Mg2ZnS2Se (Cmc21, no. 36) was studied in DFT (PBEsol), where its unit cell volume (Z = 4) equals 540.6 Å³.
SrPtGa (P-6m2) was studied in DFT (PBEsol), where its unit cell volume (3 atoms) equals 70.49 Å³.
TaNbW2SSe7 (Pm, no. 6) was studied in r²SCAN+D3(BJ), where its conventional cell volume equals 252.1 Å³, its number of formula units Z equals 1 and its volume per atom equals 21.01 Å³.
Within AM05, GaAl3N4 (P-43m, no. 215) is found to have a cell volume V of 85.53 Å³ and a number of formula units Z of 1.
Within PET-OMAD-S (machine-learned potential), orthorhombic BaTiO3 is found to have a volume of the conventional unit cell of 127.8 Å³ and a number of formula units Z of 2.
Ce4Pu3O12 (P-1) was studied in r²SCAN+U, where its conventional cell volume (Z = 1) equals 294.7 Å³ and its volume per atom equals 15.51 Å³.
Within DFT (PBEsol), L10 NiFe is found to have a cell volume of 21.52 Å³ and a number of atoms in the cell of 2.
Within r²SCAN+rVV10, GeSb2Te4 (R3m, no. 160) is found to have a cell volume V (hexagonal axes) of 660.7 Å³ and a number of atoms in the cell of 21.
Within r²SCAN+SOC, YZn2Al (P63/mmc, no. 194) is found to have a unit cell volume of 150.8 Å³ and a number of formula units Z of 2.
half-Heusler HfCoSb (F-43m) was studied in optB86b-vdW, where its volume of the unit cell equals 218.8 Å³ and its number of formula units Z equals 4.
Within PET-OMat-S (machine-learned potential), YZn2Ga6 (P6/mmm) is found to have a unit-cell volume of 171.0 Å³, a number of formula units Z of 1 and a volume per atom of 19.00 Å³.
Within DFT (r2SCAN), ThRhIn5 (P4/mmm, no. 123) is found to have a cell volume (Z = 1) of 167.2 Å³.
Within DFT (PBE), Rb4Cd2CS2 (P4/mmm) is found to have a volume of the unit cell (9 atoms) of 283.1 Å³ and a volume per atom of 31.45 Å³.
In4Se5S (Cm) was studied in PET-MAD-S 1.6+D3(BJ) (machine-learned potential), where its unit cell volume equals 504.6 Å³ and its number of formula units Z equals 2.
wadeite-type Rb2HfSi3O9 was studied in DFT (r2SCAN), where its conventional cell volume (30 atoms) equals 439.8 Å³.
HfSi2GeO8 (Pm, no. 6) was studied in DFT (PBEsol), where its unit cell volume (Z = 1) equals 167.0 Å³.
Within r²SCAN+rVV10, CsNaPtP2 (Cmcm) is found to have a unit-cell volume of 497.8 Å³ and a number of atoms in the cell of 20.
La2Rh2PdGe3 (Amm2, no. 38) was studied in DFT (r2SCAN), where its unit cell volume (Z = 2) equals 321.8 Å³.
MgZr3N (Pm-3m) was studied in DFT (PBEsol), where its volume of the unit cell (5 atoms) equals 89.90 Å³ and its volume per atom equals 17.98 Å³.
Within DFT (PBEsol), Zr2NiSi2 (C2/m, no. 12) is found to have a unit-cell volume of 314.1 Å³, a number of formula units Z of 4 and a volume per atom of 15.70 Å³.
fcc Cu was studied in MEAM (force field), where its volume of the conventional unit cell equals 47.17 Å³ and its number of atoms in the cell equals 4.
Within DFT (r2SCAN), AgNb31N32 (Pm-3m, no. 221) is found to have a unit cell volume (Z = 1) of 689.9 Å³ and a volume per atom of 10.78 Å³.
ScAl2GaN4 (Pmm2) was studied in PET-MAD-S 1.6 (machine-learned potential), where its unit-cell volume (8 atoms) equals 92.88 Å³.
Within MACE-MPA-0 (machine-learned potential), SnZnS2 (P4/mmm) is found to have a conventional cell volume of 83.58 Å³, a number of formula units Z of 1 and a volume per atom of 20.89 Å³.